First-principles data

disilicon dinitride oxide (Si2ON2) [Cmc21, #36], holes by r2SCAN with spin–orbit coupling -> Seebeck coefficient (1e+18 cm⁻³ doping, 600 K) 741 μV K⁻¹, Seebeck coefficient (1e+19 cm⁻³ doping, 600 K) 543 μV K⁻¹, Seebeck coefficient (1e+20 cm⁻³ doping, 600 K) 347 μV K⁻¹, Seebeck coefficient (1e+21 cm⁻³ doping, 600 K) 167 μV K⁻¹
Ag5ScF8 [C2, #5], holes by r2SCAN with spin–orbit coupling (remark: The undoped crystal's own electrons and holes change the coefficient by 10 μV/K or more up to 10¹⁹ per cm³ at 900 K, and the second set's often at heavier doping and lower temperature too. Those values, of which some even have their sign reversed, hang on the gap, and on giving electrons and holes the same relaxation time. r2SCAN usually makes a gap too narrow. HSE06 gives these bands a gap of 2.71 eV; The holes are so heavy that they may hop rather than move in bands, which the calculation assumes) -> Seebeck coefficient (1e+18 cm⁻³ doping, 600 K) 824 μV K⁻¹, Seebeck coefficient (1e+19 cm⁻³ doping, 600 K) 626 μV K⁻¹, Seebeck coefficient (1e+20 cm⁻³ doping, 600 K) 427 μV K⁻¹, Seebeck coefficient (1e+21 cm⁻³ doping, 600 K) 230 μV K⁻¹
NaBeSb [P63/mmc, #194], holes by HSE06 with spin–orbit coupling -> Seebeck coefficient (1e+18 cm⁻³ doping, 600 K) 515 μV K⁻¹, Seebeck coefficient (1e+19 cm⁻³ doping, 600 K) 320 μV K⁻¹, Seebeck coefficient (1e+20 cm⁻³ doping, 600 K) 148 μV K⁻¹, Seebeck coefficient (1e+21 cm⁻³ doping, 600 K) 62 μV K⁻¹
MoO3 [Cmcm], holes by r2SCAN with spin–orbit coupling -> Seebeck coefficient (1e+18 cm⁻³ doping, 600 K) 788 μV K⁻¹, Seebeck coefficient (1e+19 cm⁻³ doping, 600 K) 590 μV K⁻¹, Seebeck coefficient (1e+20 cm⁻³ doping, 600 K) 391 μV K⁻¹, Seebeck coefficient (1e+21 cm⁻³ doping, 600 K) 194 μV K⁻¹